Simulation summary

With PET-MAD-S 1.6 (machine-learned potential), we obtain for GaAlAsSb [R3m] a cell volume V (hexagonal axes) of 310.2 Å³ and a number of atoms in the cell of 12. Calculations on Cs2TlSb [Imm2] with r2SCAN+rVV10 yield a cell volume V (Z = 2) of 350.7 Å³ and a volume per atom of 43.84 Å³. With r2SCAN meta-GGA, we obtain for HgInGaS4 [I-4] a unit cell volume (14 atoms) of 339.4 Å³ and a volume per atom of 24.24 Å³. With r2SCAN meta-GGA, we obtain for LaGe3 [R-3m] a volume of the conventional unit cell (hexagonal axes) of 790.6 Å³, a number of formula units Z of 9 and a volume per atom of 21.96 Å³. Calculations on titanium tin carbide MAX phase [P6_3/mmc] with r2SCAN0 yield a unit cell volume (8 atoms) of 116.7 Å³ and a volume per atom of 14.59 Å³. With HSE06+D3(BJ), we obtain for ReWZr2S8 [P3m1] a conventional cell volume of 226.4 Å³ and a number of atoms in the cell of 12. Calculations on alumina [C2/m] with DFT (PBEsol) yield a unit-cell volume of 272.0 Å³ and a number of atoms in the cell of 30. Calculations on Tm2Os3Ga10 [P4/mbm] with r2SCAN meta-GGA yield a conventional cell volume (30 atoms) of 490.5 Å³. Calculations on FrLuTe2 [P63/mmc] with r2SCAN meta-GGA yield a cell volume of 313.5 Å³ and a number of atoms in the cell of 8. With r2SCAN+U, we obtain for Mn2InTaO6 [R3] a unit cell volume (hexagonal axes) of 357.6 Å³ and a number of atoms in the cell of 30. With r2SCAN meta-GGA, we obtain for LiZn2GaS4 [I-42m] a volume of the conventional unit cell (Z = 2) of 314.8 Å³. Calculations on AgIn [P-6m2] with DFT-LDA yield a cell volume (Z = 1) of 38.77 Å³.